rhombohedral Th2Zn17 (R-3m) / r2SCAN / modulus of rigidity (G): 66 GPa / elastic modulus: 164 GPa